[PET-OMat-S (machine-learned potential)] TlAl2CAs (space group P4mm): volume of the conventional unit cell (5 atoms) = 104.9 Å³
[AM05] orthorhombic lead(II) zirconate (PbZrO₃) (space group Amm2, no. 38): volume of the conventional unit cell (Z = 2) = 145.0 Å³
[vdW-DF-C09] MgTaPt2 (space group P4/mmm): volume of the conventional unit cell (4 atoms) = 62.68 Å³
[r2SCAN meta-GGA] LaMgSb (space group I4/mmm): volume of the conventional unit cell = 338.4 Å³, number of formula units Z = 4
[DFT (PBE)] trigonal SnSi₃ (space group P3m1, no. 156): volume of the conventional unit cell = 95.82 Å³, number of atoms in the cell = 4, volume per atom = 23.95 Å³
[PET-OMat-S (machine-learned potential)] monoclinic Ca₆Te₂S₃Se (space group C2, no. 5): volume of the conventional unit cell (24 atoms) = 647.5 Å³, volume per atom = 26.98 Å³
[r2SCAN meta-GGA] V3CN2 (space group C2/m): volume of the conventional unit cell = 209.3 Å³, number of atoms in the cell = 24
[optB88-vdW] monoclinic Cs₂Li₃At₅ (space group C2/m, no. 12): volume of the conventional unit cell = 847.5 Å³, number of atoms in the cell = 20